Calculated properties

Calculations on C$_{15}$H$_{14}$BrNO in P1 with r2SCAN+rVV10 yield a C 2p PDOS per atom integrated over occupied states of 2.8, a C 2p-band center vs. VBM (occupied states) of -5.23 eV, a H 1s PDOS per atom integrated over occupied states of 0.7, a H 1s-band center vs. VBM (occupied states) of -6.00 eV, an O 2p PDOS per atom integrated over occupied states of 4.4 and an O 2p-band center vs. VBM (occupied states) of -4.98 eV.